Computed values

[DFT (PBE)] tetragonal intermetallic Sm2Ni2Cd (P4/mbm, tetragonal): volume of the unit cell = 209.3 Å³, number of atoms in the cell = 10
[MS0] NiAs-type scandium monotelluride (P6_3/mmc, hexagonal): volume of the unit cell (4 atoms) = 102.7 Å³
[PET-OMat-S (machine-learned potential)] monoclinic Sr2SnGe2 (strontium tin germanide) (P2/m, monoclinic): volume of the unit cell = 144.0 Å³, number of atoms in the cell = 5
[r2SCAN meta-GGA] cubic yttrium bismuthide (Pm-3m, cubic): volume of the unit cell = 58.61 Å³, number of formula units Z = 1
[DFT-LDA] cubic intermetallic ZrAgNi4 (F-43m, cubic): volume of the unit cell = 297.9 Å³, number of atoms in the cell = 24, volume per atom = 12.41 Å³
[CHGNet 0.3.0 (machine-learned potential)] rhombohedral boron subphosphide (R-3m, rhombohedral): volume of the unit cell (hexagonal axes) = 369.0 Å³, number of formula units Z = 6, volume per atom = 8.785 Å³
[DFT (PBEsol)] orthorhombic CaVO3 (calcium vanadium oxide) (Cmcm, orthorhombic): volume of the unit cell = 328.6 Å³, number of atoms in the cell = 20, volume per atom = 16.43 Å³
[r2SCAN meta-GGA] tetragonal intermetallic Ti2Pt2InBi (I-42d, tetragonal): volume of the unit cell (24 atoms) = 492.0 Å³
[DFT-LDA] rhombohedral silver bismuth disulfide (R-3m, rhombohedral): volume of the unit cell (hexagonal axes, Z = 3) = 247.3 Å³
[r2SCAN meta-GGA] monoclinic intermetallic PrY3Zn2 (P2_1/m, monoclinic): volume of the unit cell (12 atoms) = 322.1 Å³
[DFT (PBEsol)] tetragonal CsKNa2Zn4P4 (I4mm, tetragonal): volume of the unit cell = 539.5 Å³, number of atoms in the cell = 24, volume per atom = 22.48 Å³
[r²SCAN+rVV10] tetragonal intermetallic Y2Mg2Ru (I4/mmm, tetragonal): volume of the unit cell (Z = 2) = 236.2 Å³, volume per atom = 23.62 Å³